First-principles data

r2SCAN run on La7Sn (Fm-3m) finished: energy above the ground-state hull = 56 meV per atom, atomization energy per atom = 4.07 eV per atom, N(EF) = 1.22 per eV per atom, γ_bare = 23.12 mJ/(mol K²), crystal density = 6.69 g/cm^3, DFT+SOC formation energy = -0.221 eV per atom
r2SCAN run on Ga6FeTb4Ge6 (Im-3m) finished: energy above the ground-state hull = 73 meV per atom, N(EF) = 0.32 per eV per atom, γ_bare = 12.8 mJ/(mol K²), crystal density = 8.09 g/cm^3, non-4f contribution to the total magnetic moment = 0.00 μB per formula unit
r2SCAN run on GaAu (Pnma) finished: gravimetric heat capacity (T = 300 K) = 0.190 J/g·K, electronic specific heat Cel = 0.4 J/(mol K)
PET-OMat, harmonic, on a structure that the potential relaxed and DFT didn't run on IrMg3O5 (Pmn2_1) finished: MLIP ratio of the top to the bottom of the first phonon gap (1 if gapless) = 1, ZPE (MLIP) = 70.7 meV per atom, vibrational entropy at 298 K from a machine-learning potential = 143.1 J/(mol K)
LDA run on dhcp Pd finished: lowest optical phonon frequency at Γ (imaginary shown as negative) = 56.29 1/cm, direction-averaged CLTE at 300 K = 9.740 ppm/K, heat-capacity-weighted average of the mode Grüneisen parameters at 300 K = 2.260, constant-pressure heat capacity (Cp) at 300 K = 25.55 J/(mol K), third-law entropy at 298.15 K = 35.80 J/(mol K); vs expt.: Pd (Fm-3m): linear thermal expansion coefficient 11.76 10⁻⁶/K (273 to 373 K), heat capacity 26 J/(mol K) (300 K), standard entropy 37.8 J/(mol K) (298 K); Pd (fcc, Fm-3m): Grüneisen parameter 2.23 (298 K, from expansion, compressibility and heat capacity)
r2SCAN run on Sr2Pt3AgSb4 (P-4m2) finished: energy above the ground-state hull = 34 meV per atom, atomization energy per atom = 4.15 eV per atom, N(EF) = 0.33 per eV per atom, γ_bare = 7.7 mJ/(mol K²), crystal density = 9.42 g/cm^3, DFT+SOC formation energy = -0.759 eV per atom
r2SCAN run on In2ScY2 (Immm) finished: energy above the ground-state hull = 57 meV per atom, atomization energy per atom = 3.92 eV per atom, N(EF) = 0.55 per eV per atom, γ_bare = 6.50 mJ/(mol K²), crystal density = 5.43 g/cm^3
r2SCAN run on Pt2Ta (I4/mmm) finished: lowest optical phonon frequency at Γ (imaginary shown as negative) = 108.2 1/cm, direction-averaged CLTE at 300 K = 8.836 ppm/K, linear thermal expansion coefficient perpendicular to the c axis at 300 K = 9.756 ppm/K, linear thermal expansion coefficient parallel to the c axis at 300 K = 6.996 ppm/K, heat-capacity-weighted average of the mode Grüneisen parameters at 300 K = 2.850, constant-pressure heat capacity (Cp) at 300 K = 75.27 J/(mol K)
PBEsol+DMFT run on NbSiC2 (P6_3mc) finished: electronic specific-heat coefficient γ = 4.428 mJ/(mol K²)
r2SCAN run on Pd2La2O7 (Fd-3m) finished: constant-volume heat capacity (Cv, 50 K) = 33 J/(mol K), constant-volume heat capacity (Cv, 100 K) = 88 J/(mol K), constant-volume heat capacity (Cv, 200 K) = 173 J/(mol K), constant-volume heat capacity (Cv, 298 K) = 217 J/(mol K), constant-volume heat capacity (Cv, 600 K) = 257 J/(mol K), constant-volume heat capacity (Cv, 1000 K) = 268 J/(mol K)
r2SCAN run on MoWTaTi (F-43m) finished: energy above the ground-state hull = 87 meV per atom, atomization energy per atom = 6.60 eV per atom, N(EF) = 1.17 per eV per atom, γ_bare = 11.08 mJ/(mol K²), crystal density = 12.97 g/cm^3, DFT+SOC formation energy = -0.038 eV per atom
r2SCAN run on ZnLiSb (F-43m) finished: phonon entropy at 50 K = 13.8 J/(mol K), phonon entropy at 100 K = 38.1 J/(mol K), phonon entropy at 200 K = 77.1 J/(mol K), phonon entropy at 298 K = 103.8 J/(mol K), phonon entropy at 600 K = 154.2 J/(mol K), phonon entropy at 1000 K = 192.0 J/(mol K)
PBEsol+DMFT run on Sn2AgNi3Sb(010) (Cm), slab thickness = 6.2 Å finished: electronic specific-heat coefficient γ = 9.695 mJ/(mol K²)
PBEsol+DMFT run on Mo2SnB (R3m) finished: electronic specific-heat coefficient γ = 6.456 mJ/(mol K²)
r2SCAN+rVV10 run on Ga2CdCl8 (C2/m) finished: constant-volume heat capacity (Cv, 50 K) = 106 J/(mol K), constant-volume heat capacity (Cv, 100 K) = 175 J/(mol K), constant-volume heat capacity (Cv, 200 K) = 233 J/(mol K), constant-volume heat capacity (Cv, 298 K) = 253 J/(mol K), constant-volume heat capacity (Cv, 600 K) = 268 J/(mol K), constant-volume heat capacity (Cv, 1000 K) = 273 J/(mol K)
PBEsol+DMFT run on Mn4TiTa (F-43m) finished: electronic specific-heat coefficient γ = 39.474 mJ/(mol K²)
r2SCAN+rVV10 run on GeSb2Te4 (R3m) finished: constant-volume heat capacity (Cv, 50 K) = 100.8 J/(mol K), constant-volume heat capacity (Cv, 100 K) = 148.4 J/(mol K), constant-volume heat capacity (Cv, 200 K) = 167.3 J/(mol K), constant-volume heat capacity (Cv, 298 K) = 171.5 J/(mol K), constant-volume heat capacity (Cv, 600 K) = 173.6 J/(mol K), constant-volume heat capacity (Cv, 1000 K) = 174.3 J/(mol K)
r2SCAN+rVV10 run on InK2Te2 (Cmc2_1) finished: energy above the ground-state hull = 64 meV per atom, atomization energy per atom = 2.82 eV per atom, N(EF) = 0.11 per eV per atom, γ_bare = 1.35 mJ/(mol K²), crystal density = 4.01 g/cm^3, DFT+SOC formation energy = -0.918 eV per atom
PET-OMAD-S (machine-learned potential) run on Nb2Hf2C3N (Pmmm) finished: lowest optical phonon frequency at Γ (imaginary shown as negative) = 123.1 1/cm, direction-averaged CLTE at 300 K = 6.211 ppm/K, heat-capacity-weighted average of the mode Grüneisen parameters at 300 K = 1.735, constant-pressure heat capacity (Cp) at 300 K = 152.72 J/(mol K), third-law entropy at 298.15 K = 157.12 J/(mol K)
PBEsol+DMFT run on CrV2B6(10-10) (P6/mmm), slab thickness = 4.4 Å finished: electronic specific-heat coefficient γ = 7.245 mJ/(mol K²)
r2SCAN+U run on CsMnCl3·2H2O (Pcca) finished: phonon entropy at 50 K = 45 J/(mol K), phonon entropy at 100 K = 110 J/(mol K), phonon entropy at 200 K = 211 J/(mol K), phonon entropy at 298 K = 284 J/(mol K), phonon entropy at 600 K = 428 J/(mol K), phonon entropy at 1000 K = 544 J/(mol K)
PBEsol+DMFT run on RuHfBaAs2 (I-4m2), in the BaTaRuAs2 lattice finished: electronic specific-heat coefficient γ = 7.430 mJ/(mol K²)
PBEsol+DMFT run on Al2Cr4SiC (P-6m2) finished: electronic specific-heat coefficient γ = 38.784 mJ/(mol K²)
r2SCAN run on Co3Sb5As (P2/m) finished: energy above the ground-state hull = 67 meV per atom, atomization energy per atom = 3.40 eV per atom, N(EF) = 0.29 per eV per atom, γ_bare = 6.12 mJ/(mol K²), crystal density = 8.21 g/cm^3, DFT+SOC formation energy = -0.086 eV per atom
r2SCAN run on Ni2Al3 finished: ΔV/V on formation from the elements = -1.73 %, formation energy = -309.5 kJ/mol, signed distance to the convex hull of competing phases (negative if stable) = -12.5 kJ/mol
r2SCAN run on InYBaO4 (P2_1/c) finished: constant-volume heat capacity (Cv, 50 K) = 31.5 J/(mol K), constant-volume heat capacity (Cv, 100 K) = 74.9 J/(mol K), constant-volume heat capacity (Cv, 200 K) = 125.3 J/(mol K), constant-volume heat capacity (Cv, 298 K) = 147.0 J/(mol K), constant-volume heat capacity (Cv, 600 K) = 166.6 J/(mol K), constant-volume heat capacity (Cv, 1000 K) = 171.5 J/(mol K)
r2SCAN+U run on OsFeSrO6 (P312) finished: energy above the ground-state hull = 41 meV per atom, N(EF) = 0.25 per eV per atom, γ_bare = 5.31 mJ/(mol K²), crystal density = 5.76 g/cm^3, DFT+SOC formation energy = -1.814 eV per atom
r2SCAN, quasi-harmonic to first order, at constant pressure, with the electrons' part, if any run on TlBaO3 (Imma) finished: constant-pressure heat capacity Cp at 300 K computed with the r2SCAN functional = 116.5 J/(mol K)
PBEsol+DMFT run on WTi8 (I4/mmm) finished: electronic specific-heat coefficient γ = 50.895 mJ/(mol K²)
r2SCAN run on InNi2La (Pmma) finished: constant-volume heat capacity (Cv, 50 K) = 40.8 J/(mol K), constant-volume heat capacity (Cv, 100 K) = 74.8 J/(mol K), constant-volume heat capacity (Cv, 200 K) = 92.4 J/(mol K), constant-volume heat capacity (Cv, 298 K) = 96.4 J/(mol K), constant-volume heat capacity (Cv, 600 K) = 98.8 J/(mol K), constant-volume heat capacity (Cv, 1000 K) = 99.6 J/(mol K)
r2SCAN+rVV10 run on amorphous Si–Al–Ti–B–O (20.2 at.% Si, 5.6 at.% Al, 5.2 at.% Ti, 3.8 at.% B and 65.1 at.% O) (remark: a learned potential made the glass; the cells have voids) finished: vibrational entropy at 300 K = 1.76 k_B per atom, zero-point energy (ZPE) = 101 meV per atom
r2SCAN, harmonic run on ScF3 (P6_322) finished: ω_upper/ω_lower of the lowest phonon gap (r2SCAN, 1 if none) = 1.14, DFT-r2SCAN zero point energy = 53.9 meV per atom, vib. entropy (298 K, r2SCAN) = 92.0 J/(mol K); vs expt.: ScF3 (Pm-3m): standard entropy 92 J/(mol K) (298 K)